intermetallic ScZnGa2 in Cmcm was studied in r2SCAN, where its average interband dielectric loss factor ε″ over the 800–2500 nm band equals 33.

cesium chromium osmium oxide (CsCrOsO6) in P312 was studied in r2SCAN, where its ΔE to next VB (same spin) equals 0.00 eV.

Within r2SCAN, the (10-10) surface of Sc4SnN3 in P63/mmc is found to have a surface energy of 1.4 J m-2.

Within r2SCAN with HSE06 band edges, S on F's site in BaSr3F8 in Pm-3m (in the growth that favours it most) (remark: further charges may be stable) is found to have a formation energy at the VBM for charge state +3 of -5.05 eV, a formation energy at the VBM for charge state +2 of -2.83 eV, a formation energy at the VBM for charge state 0 of 3.14 eV and a formation energy at the VBM for charge state -1 of 7.93 eV.

Within r2SCAN with HSE06 band edges, AlGaAs2(001) contacted by Ni3Ge (remark: this method failed its lab check) is found to have a φBn of 0.82 eV and a φBp of 0.92 eV.

La4AuGaN in Cmcm was studied in r2SCAN, where its average Bader charge of La equals 1.40 e, its average Bader charge of Au equals -1.99 e, its average Bader charge of Ga equals -1.77 e and its average Bader charge of N equals -1.81 e.

Ba5F2N4Ta in Amm2 was studied in r2SCAN (remark: has imaginary modes; without LO-TO splitting), where its top zone-centre optical mode equals 778 cm^-1.

The (001) surface of Sr2O5I in C2 (16.9 Å film) was studied in vdW-DF2, where its work function Φ equals 3.5 eV.

Within WC, intermetallic AuZn5 in P-62m is found to have a lowest zone-centre optic mode frequency (negative when imaginary) of 117.8 cm^-1.

Sr2Ti7O16 in R-3 was studied in r2SCAN shifted to the HSE06 gap, where its long-wavelength index of refraction equals 2.34, its electronic dielectric constant equals 5.47, its RI at 589 nm equals 2.43, its long-wavelength Δn equals 0.094, its birefringence value (Δn) at λ = 589 nm equals 0.108 and its Abbe number equals 20.

Within r2SCAN+rVV10, Ti5Si4(001) on CuBS2(103) (remark: this method failed a lab check: work of separation) is found to have a work of interfacial separation of 1.98 J m-2.

CsCmO3 in Pm-3m was studied in r2SCAN, where its average Bader volume per Cs atom equals 27.7 Å3, its ⟨V_Bader⟩(Cm) equals 14.9 Å3 and its average Bader volume per O atom equals 13.9 Å3.

Within r2SCAN, intermetallic HfTiCoIr in F-43m is found to have an imaginary part of the interband dielectric function at 0.5 eV of 47, an imaginary part of the interband dielectric function at 0.75 eV of 31, an imaginary part of the interband dielectric function at 1 eV of 27, an imaginary part of the interband dielectric function at 1.25 eV of 27, an imaginary part of the interband dielectric function at 1.5 eV of 18 and an imaginary part of the interband dielectric function at 2 eV of 14.

Within r2SCAN, intermetallic RhAg4Zn5 in P4/mmm is found to have a Rh 4d partial density of states at the Fermi level per eV per Rh atom of 0.34, an Ag 4d partial density of states at the Fermi level per eV per Ag atom of 0.034 and a Zn 3d partial density of states at the Fermi level per eV per Zn atom of 0.006.

Within r2SCAN+U+rVV10, V3As2O9 in P4bm is found to have a ratio of bulk modulus to shear modulus of 1.56, a longitudinal elastic wave velocity (vl) of 4.96 km/s, a transverse acoustic velocity of 2.92 km/s, an average sound velocity of 3.24 km/s, a T_Debye of 418 K and a minimum lattice thermal conductivity of 1.1 W/mK.

N-type conduction in cadmium sulfide (CdS) in P63mc was studied in HSE06 with spin–orbit coupling, where its Seebeck coefficient at 300 K and a carrier concentration of 1e+18 cm⁻³ equals -272 μV/K and its Seebeck coefficient at 300 K and a carrier concentration of 1e+19 cm⁻³ equals -105 μV/K.

Sc4CoNi2Rh in R-3m was studied in r2SCAN with spin–orbit coupling, where its spin contribution to the magnetization equals 0.16 T.

Within r2SCAN, intermetallic Sm2Zn17 in P63/mmc is found to have an E_f of -0.3 eV/atom.

Within HSE06, barium manganese technetium oxide (BaMnTcO6) in P312 is found to have a theoretical Eg^dir of 1.98 eV.

actinium nickel tin oxide (Ac2NiSnO6) in P21/c was studied in r2SCAN+U, where its energy above hull (E_hull) equals 0.0 meV per atom, its crystallographic density Dx equals 8.95 g/cm3 and its SOC-corrected formation energy equals -2.773 eV/atom.

palladium gold germanide (Pd6Au5Ge) in Immm was studied in r2SCAN, where its density of states at the Fermi energy including spin-orbit interaction equals 0.27 per eV per atom.

intermetallic Zr2Co3Ru in P63/mmc was studied in r2SCAN, where its maximum sphere-projected spin moment equals 1.54 μB.

Within r2SCAN, Fe2PdAlC in P4/mmm (remark: doubtful) is found to have a lowest zone-centre optic mode frequency (negative when imaginary) of 53.38 cm^-1.

Within r2SCAN, CuCrS2 in R3m is found to have a 3d-projected electron count per Cu site in the occupied bands of 9.7, an occupied Cu 3d band centre relative to the VBM of -2.14 eV, a 3d-projected electron count per Cr site in the occupied bands of 4.7, an occupied Cr 3d band centre relative to the VBM of -2.69 eV, a 3p-projected electron count per S site in the occupied bands of 4.8 and an occupied S 3p band centre relative to the VBM of -4.08 eV.

Within rVV10, S4Se6Ti2V3 in P3m1 (keeping the Ti2Sn3S4Se6 lattice) is found to have a lowest zone-centre optic mode frequency (negative when imaginary) of -114.6 cm^-1.

samarium europium beryllium oxide (Sm2EuBeO5) in P21/c was studied in r2SCAN, where its elastic stiffness constant C11 equals 315 GPa, its elastic stiffness constant C12 equals 121 GPa, its elastic stiffness constant C13 equals 110 GPa, its elastic stiffness constant C22 equals 237 GPa, its elastic stiffness constant C23 equals 76.3 GPa and its elastic stiffness constant C33 equals 245 GPa.

ML antimonene supported on Ru(0001) was studied in r2SCAN+rVV10, where its rigid work of separation equals 1.90 J m-2, its interface distance d equals 2.41 angstrom, its work function Φ of the contact equals 5.12 eV and its vacuum level (VL) shift due to the added sheet equals -0.690 eV.

Within r2SCAN, a neutral Pt vacancy defect (next to 2 Al and 10 Pt) in intermetallic Pt5Al in P-62m (in the aluminum-rich limit, using a cell of 36 atoms) is found to have an E_form of 0.7 eV.

Within r2SCAN, intermetallic La2Ir3Al9 in Cmcm is found to have an unscreened intraband plasma energy of 2.95 eV, a minimum principal-axis bare plasma energy ħω_p,min of 2.09 eV, a lowest plasmon frequency of 15.96 eV, an αs (opaque sample) of 52 %, a visible transmittance T_vis at a film thickness of 10 nm of 18 % and a hyperbolic spectral bandwidth Δ(ħω) of 0.00 eV.

Ca3ZnAl4O10 in Pca21 was studied in r2SCAN, where its static dielectric constant equals 9.

Within DD-RSH-CAM, Y on Rb's site in RbYS2 in R-3m (remark: further charges may be stable) is found to have a charge-state transition level (+2/+1) referenced to the VBM of 3.38 eV and a charge-state transition level (+2/+1) under the CBM of 0.69 eV.

As2BeMgP2Pb2 in P1 was studied in PBEsol, where its elastic Debye temperature θD equals 247.3 K.